DFT results

* PbGe4C (P3m1): SCAN mean atomic volume 20 Å³/atom